Task: estimate the r²SCAN+rVV10 result for tetragonal HgSn2Bi2 in P4/mbm.
Answer: bare conduction-electron plasma energy Ep 5.75 eV, minimum unscreened plasma energy over polarizations 4.85 eV, lowest plasmon energy 12.30 eV, Q_LSP (−ε′/ε″) at 633 nm 0.50, absorptance averaged over the solar spectrum in the opaque limit 26 % and daylight transmission at 10 nm thickness 12 %

Q: What does r2SCAN give for orthorhombic Ni2CuIn in Pmmn?
A: The bare conduction-electron plasma energy Ep is 5.59 eV, the minimum unscreened plasma energy over polarizations is 4.90 eV, the lowest plasmon energy is 12.79 eV, the Q_LSP (−ε′/ε″) at 633 nm is 0.34, the absorptance averaged over the solar spectrum in the opaque limit is 38 % and the daylight transmission at 10 nm thickness is 30 %.

Task: estimate the r2SCAN result for tetragonal Mg2PdIn2 in I41/amd.
Answer: bare conduction-electron plasma energy Ep 6.93 eV, minimum unscreened plasma energy over polarizations 6.72 eV, lowest plasmon energy 10.84 eV, Q_LSP (−ε′/ε″) at 633 nm 1.2, absorptance averaged over the solar spectrum in the opaque limit 21 % and daylight transmission at 10 nm thickness 25 %

Q: What does r2SCAN give for cubic ytterbium dodecaboride (YbB12) in Fm-3m?
A: The bare conduction-electron plasma energy Ep is 1.80 eV, the absorptance averaged over the solar spectrum in the opaque limit is 58 %, the daylight transmission at 10 nm thickness is 43 % and the mean interband ε″ (800–2500 nm) is 21.

Q: What does r2SCAN give for tetragonal FeRh4CuAl2 in P4/mmm?
A: The bare conduction-electron plasma energy Ep is 4.58 eV, the lowest plasmon energy is 19.30 eV, the absorptance averaged over the solar spectrum in the opaque limit is 43 %, the daylight transmission at 10 nm thickness is 19 %, the spectral width of the indefinite-permittivity range is 0.00 eV and the mean interband ε″ (800–2500 nm) is 24.

Q: What does r2SCAN give for Sr4Ir2Zn3 in C2/m?
A: The bare conduction-electron plasma energy Ep is 2.73 eV, the minimum unscreened plasma energy over polarizations is 2.21 eV, the lowest plasmon energy is 8.16 eV, the Q_LSP (−ε′/ε″) at 633 nm is 0.23, the absorptance averaged over the solar spectrum in the opaque limit is 46 % and the daylight transmission at 10 nm thickness is 42 %.

Q: What does r2SCAN give for La2RuSn4 in Amm2?
A: The bare conduction-electron plasma energy Ep is 2.76 eV, the minimum unscreened plasma energy over polarizations is 1.87 eV, the lowest plasmon energy is 12.85 eV, the absorptance averaged over the solar spectrum in the opaque limit is 48 %, the daylight transmission at 10 nm thickness is 27 % and the spectral width of the indefinite-permittivity range is 0.00 eV.

Task: estimate the r²SCAN+rVV10 result for trigonal Y3Se2 in P-3m1.
Answer: bare conduction-electron plasma energy Ep 2.79 eV, minimum unscreened plasma energy over polarizations 2.43 eV, lowest plasmon energy 15.54 eV, Q_LSP (−ε′/ε″) at 633 nm 0.52, absorptance averaged over the solar spectrum in the opaque limit 47 % and daylight transmission at 10 nm thickness 50 %

Task: estimate the r2SCAN result for Ir2B3 in C2/m.
Answer: bare conduction-electron plasma energy Ep 3.80 eV, minimum unscreened plasma energy over polarizations 3.12 eV, absorptance averaged over the solar spectrum in the opaque limit 51 %, daylight transmission at 10 nm thickness 27 %, spectral width of the indefinite-permittivity range 0.00 eV and mean interband ε″ (800–2500 nm) 20

Q: What does r2SCAN give for hexagonal CaPtAs in P-6m2?
A: The bare conduction-electron plasma energy Ep is 4.94 eV, the minimum unscreened plasma energy over polarizations is 1.12 eV, the lowest plasmon energy is 13.87 eV, the Q_LSP (−ε′/ε″) at 633 nm is 0.62 and the absorptance averaged over the solar spectrum in the opaque limit is 48 %.

Task: estimate the r²SCAN+rVV10 result for orthorhombic YZnTe2 in Amm2.
Answer: bare conduction-electron plasma energy Ep 4.13 eV, minimum unscreened plasma energy over polarizations 1.06 eV, lowest plasmon energy 1.32 eV, threshold photon energy ħω_ib for interband absorption 1.36 eV, spectral width of the transmission window above the plasmon 0.04 eV and absorptance averaged over the solar spectrum in the opaque limit 58 %

Task: estimate the r2SCAN result for orthorhombic BaRhGa2 in Pmmn.
Answer: bare conduction-electron plasma energy Ep 3.75 eV, minimum unscreened plasma energy over polarizations 2.06 eV, lowest plasmon energy 11.46 eV, Q_LSP (−ε′/ε″) at 633 nm 0.14, absorptance averaged over the solar spectrum in the opaque limit 43 % and daylight transmission at 10 nm thickness 37 %

Q: What does r2SCAN give for tetragonal Ti2ZnIn in P4/mmm?
A: The bare conduction-electron plasma energy Ep is 3.48 eV, the minimum unscreened plasma energy over polarizations is 2.07 eV, the lowest plasmon energy is 14.22 eV, the absorptance averaged over the solar spectrum in the opaque limit is 46 %, the daylight transmission at 10 nm thickness is 25 % and the spectral width of the indefinite-permittivity range is 0.00 eV.

Q: What does r2SCAN give for orthorhombic LuPd2Ge in Pnma?
A: The bare conduction-electron plasma energy Ep is 2.56 eV, the minimum unscreened plasma energy over polarizations is 2.21 eV, the lowest plasmon energy is 13.96 eV, the absorptance averaged over the solar spectrum in the opaque limit is 46 %, the daylight transmission at 10 nm thickness is 23 % and the spectral width of the indefinite-permittivity range is 0.00 eV.

Q: What does r2SCAN give for orthorhombic LaPd5Si2 in Immm?
A: The bare conduction-electron plasma energy Ep is 3.61 eV, the minimum unscreened plasma energy over polarizations is 3.00 eV, the lowest plasmon energy is 14.69 eV, the Q_LSP (−ε′/ε″) at 633 nm is 0.24, the absorptance averaged over the solar spectrum in the opaque limit is 40 % and the daylight transmission at 10 nm thickness is 28 %.

Task: estimate the r²SCAN+rVV10 result for rhombohedral Sr2CaZn2Ge2 in R-3m.
Answer: bare conduction-electron plasma energy Ep 1.73 eV, minimum unscreened plasma energy over polarizations 1.44 eV, lowest plasmon energy 11.30 eV, absorptance averaged over the solar spectrum in the opaque limit 54 %, daylight transmission at 10 nm thickness 23 % and spectral width of the indefinite-permittivity range 0.00 eV

Q: What does r2SCAN give for tetragonal La2MgNi3Sn4 in P-4m2?
A: The bare conduction-electron plasma energy Ep is 4.07 eV, the minimum unscreened plasma energy over polarizations is 3.12 eV, the lowest plasmon energy is 13.49 eV, the absorptance averaged over the solar spectrum in the opaque limit is 48 %, the daylight transmission at 10 nm thickness is 30 % and the spectral width of the indefinite-permittivity range is 0.00 eV.

Task: estimate the r2SCAN result for SrY3Ir8 in R3m.
Answer: bare conduction-electron plasma energy Ep 2.90 eV, minimum unscreened plasma energy over polarizations 2.75 eV, lowest plasmon energy 14.14 eV, Q_LSP (−ε′/ε″) at 633 nm 0.38, absorptance averaged over the solar spectrum in the opaque limit 33 % and daylight transmission at 10 nm thickness 15 %

Q: What does r2SCAN give for tetragonal Zr3CuZn2 in P4/mmm?
A: The bare conduction-electron plasma energy Ep is 3.19 eV, the lowest plasmon energy is 14.94 eV, the absorptance averaged over the solar spectrum in the opaque limit is 45 %, the daylight transmission at 10 nm thickness is 22 %, the spectral width of the indefinite-permittivity range is 0.00 eV and the mean interband ε″ (800–2500 nm) is 32.

Q: What does r2SCAN give for orthorhombic TiNbAs in Pnma?
A: The bare conduction-electron plasma energy Ep is 3.10 eV, the minimum unscreened plasma energy over polarizations is 2.75 eV, the lowest plasmon energy is 20.28 eV, the absorptance averaged over the solar spectrum in the opaque limit is 43 %, the daylight transmission at 10 nm thickness is 20 % and the spectral width of the indefinite-permittivity range is 0.00 eV.

Task: estimate the r2SCAN result for SrRh3Si2 in P6/mmm.
Answer: bare conduction-electron plasma energy Ep 5.09 eV, minimum unscreened plasma energy over polarizations 2.90 eV, lowest plasmon energy 17.48 eV, Q_LSP (−ε′/ε″) at 633 nm 0.26, absorptance averaged over the solar spectrum in the opaque limit 40 % and daylight transmission at 10 nm thickness 30 %

Task: estimate the r2SCAN result for tetragonal ScPdPt2 in P4/mmm.
Answer: bare conduction-electron plasma energy Ep 4.81 eV, minimum unscreened plasma energy over polarizations 4.45 eV, lowest plasmon energy 11.20 eV, absorptance averaged over the solar spectrum in the opaque limit 42 %, daylight transmission at 10 nm thickness 10 % and spectral width of the indefinite-permittivity range 0.00 eV

Q: What does r2SCAN give for tetragonal RhIrPt2 in I-4m2?
A: The bare conduction-electron plasma energy Ep is 7.23 eV, the minimum unscreened plasma energy over polarizations is 5.67 eV, the Q_LSP (−ε′/ε″) at 633 nm is 0.99, the absorptance averaged over the solar spectrum in the opaque limit is 18 %, the daylight transmission at 10 nm thickness is 11 % and the spectral width of the indefinite-permittivity range is 0.00 eV.

Task: estimate the r2SCAN result for hexagonal CaRh4Ga6 in P-6m2.
Answer: bare conduction-electron plasma energy Ep 4.14 eV, minimum unscreened plasma energy over polarizations 2.99 eV, lowest plasmon energy 14.85 eV, Q_LSP (−ε′/ε″) at 633 nm 0.34, absorptance averaged over the solar spectrum in the opaque limit 33 % and daylight transmission at 10 nm thickness 24 %

Q: What does r2SCAN give for monoclinic ordered Y3CTe1.5S0.5 in C2/m?
A: The bare conduction-electron plasma energy Ep is 3.12 eV, the minimum unscreened plasma energy over polarizations is 1.74 eV, the lowest plasmon energy is 1.16 eV, the spectral width of the transmission window above the plasmon is 0.00 eV, the absorptance averaged over the solar spectrum in the opaque limit is 65 % and the daylight transmission at 10 nm thickness is 40 %.

Q: What does r2SCAN give for tetragonal Ca2Pt3GaGe4 in P-4m2?
A: The bare conduction-electron plasma energy Ep is 5.12 eV, the minimum unscreened plasma energy over polarizations is 3.92 eV, the lowest plasmon energy is 14.26 eV, the Q_LSP (−ε′/ε″) at 633 nm is 0.30, the absorptance averaged over the solar spectrum in the opaque limit is 39 % and the daylight transmission at 10 nm thickness is 32 %.

Q: What does r2SCAN give for PdH in Fm-3m?
A: The bare conduction-electron plasma energy Ep is 6.76 eV, the lowest plasmon energy is 16.34 eV, the threshold photon energy ħω_ib for interband absorption is 0.78 eV, the Q_LSP (−ε′/ε″) at 633 nm is 0.60, the absorptance averaged over the solar spectrum in the opaque limit is 37 % and the daylight transmission at 10 nm thickness is 43 %.

Task: estimate the r2SCAN result for tetragonal RhCuZn2 in P4/mmm.
Answer: bare conduction-electron plasma energy Ep 5.12 eV, minimum unscreened plasma energy over polarizations 4.74 eV, lowest plasmon energy 13.82 eV, absorptance averaged over the solar spectrum in the opaque limit 42 %, daylight transmission at 10 nm thickness 26 % and spectral width of the indefinite-permittivity range 0.00 eV

Q: What does r2SCAN give for ZrTiZn2 in P4/mmm?
A: The bare conduction-electron plasma energy Ep is 1.87 eV, the minimum unscreened plasma energy over polarizations is 1.71 eV, the lowest plasmon energy is 15.21 eV, the Q_LSP (−ε′/ε″) at 633 nm is 0.05, the absorptance averaged over the solar spectrum in the opaque limit is 44 % and the daylight transmission at 10 nm thickness is 23 %.

Task: estimate the r2SCAN result for hexagonal Zr6NiSi2 in P-62m.
Answer: bare conduction-electron plasma energy Ep 3.13 eV, minimum unscreened plasma energy over polarizations 2.16 eV, lowest plasmon energy 17.07 eV, absorptance averaged over the solar spectrum in the opaque limit 42 %, daylight transmission at 10 nm thickness 22 % and spectral width of the indefinite-permittivity range 0.00 eV

Q: What does r2SCAN give for monoclinic NdRuSi2 in P21/m?
A: The bare conduction-electron plasma energy Ep is 3.68 eV, the minimum unscreened plasma energy over polarizations is 2.93 eV, the lowest plasmon energy is 17.02 eV, the absorptance averaged over the solar spectrum in the opaque limit is 52 %, the daylight transmission at 10 nm thickness is 30 % and the spectral width of the indefinite-permittivity range is 0.00 eV.

Q: What does r2SCAN give for cubic SrPdAu4 in F-43m?
A: The bare conduction-electron plasma energy Ep is 4.49 eV, the lowest plasmon energy is 23.02 eV, the threshold photon energy ħω_ib for interband absorption is 0.61 eV, the Q_LSP (−ε′/ε″) at 633 nm is 0.79, the absorptance averaged over the solar spectrum in the opaque limit is 36 % and the daylight transmission at 10 nm thickness is 36 %.